First-principles data

B4 Ba2 Rh5(010) surface in No. 69 | RPBE | adsorption energy of H by RPBE -0.89 eV
WPo3O9 in P63 | r²SCAN+rVV10 | net moment 0.0 μB/atom
CaPtIn4 in Cmcm | DFT (r2SCAN) | volume 24 Å³/atom
TiO2 in Fd-3m | hybrid DFT (HSE06) | computed band gap 5.0 eV; vs lab value: TiO2 (phase not stated): band gap 3.2 eV (bulk)
Ba3 Ga2 Ge1 O8 in No. 11, spin-unpolarized | r²SCAN+U | energy of formation -2.6 eV/atom
ordered CuIn0.5Al0.5O2 in No. 166 | HSEsol | computed band gap 2.0 eV
Hf1 Pt1 Ru1 Si2 in No. 119 | DFT (r2SCAN) | bulk modulus 214 GPa
body-centered tetragonal indium | DFT (PBEsol) | resistivity times mean free path, ρλ (in the basal plane) 6.652 10⁻¹⁶ Ω m² | resistivity times mean free path, ρλ (along c) 7.574 10⁻¹⁶ Ω m²
Cs1 Ge2 Pt2 in No. 139 | DFT (r2SCAN) | volume 25 Å³/atom
AgAl3 in Pm-3m | PET-OMAD-S (machine-learned potential) | bulk modulus 91 GPa
F7 Li1 Ni1 V1 in No. 5 | PBE+U (remark: the magnetic order is undecided) | largest atomic moment 1.76 μB | magnetisation 0.10 T | lead of parallel spins over the best other order -1 meV per magnetic atom
C2 Cs2 N7 Na3 in No. 42 | DFT (PBEsol) | density 3.38 g/cm³